Computed values

According to r²SCAN+rVV10, C12H8CoN4O2 [#14] has a C11 of 80.3 GPa, a C12 of 24.0 GPa, a C13 of 34.2 GPa, a C22 of 41.6 GPa, a C23 of 34.1 GPa and a C33 of 47.7 GPa.

According to r²SCAN+rVV10, LaTlFr2I6 [#225] has a volume of 52.9 A^3/atom.

At the r²SCAN+U level, Fe3OF5 [#6] shows a θCW of -477 K.

At the hybrid DFT (HSE06) level, Sb2O3 [Fd-3m] shows a formation energy of -1.27 eV per atom. In experiments on it, the formation enthalpy is -166.6 kcal/mol (II, octahedral, 298 K).

At the r²SCAN+U+rVV10 level, vacancy-ordered double perovskite Cs2CrI6 [Fm-3m] shows a formation energy of -1.04 eV per atom.

At the r²SCAN+U level, NiPbSr3O6 [#167] shows a √⟨u²⟩ per Cartesian component for Sr at 0 K of 0.039 angstrom, a √⟨u²⟩ per Cartesian component for Pb at 0 K of 0.028 angstrom, a √⟨u²⟩ per Cartesian component for Ni at 0 K of 0.038 angstrom and a √⟨u²⟩ per Cartesian component for O at 0 K of 0.058 angstrom.

According to r²SCAN+rVV10, amorphous Ti61Pb39 oxide (remark: a learned potential made the glass) has a mass density (ρ) of 6.03 g/cm³.

According to DFT (r2SCAN), AuPd3 [#139] has an electronic density of states at the Fermi level N(EF) of 1.16 per eV per atom.

At the DFT (r2SCAN) level, Be4W3Ti3Si2 [#38] shows a volume of 12.7 A^3/atom.

At the r²SCAN with HSE06 band edges level, Cl on O's site in SrSeO3 [P21/m] (site 2e at 0.83 0.25 0.89) shows a no. of unpaired e⁻ (charge +1) of 0.00, a no. of unpaired e⁻ (charge 0) of 1 and a no. of unpaired e⁻ (charge -1) of 0.00.

At the DFT (r2SCAN) level, Ag4Sc3Ge2 [#189] shows a Ge quadrupolar coupling constant CQ (absolute value) of 32.9 MHz and a maximum germanium nuclear quadrupole resonance (NQR) frequency of 5.48 MHz.

According to r²SCAN+rVV10, Pt3Y8AsTe4 [#166] has an average Bader volume per Y atom of 16.0 Å^3, an average Bader volume per Pt atom of 35.4 Å^3, an average Bader volume per As atom of 34.1 Å^3 and an average Bader volume per Te atom of 40.2 Å^3.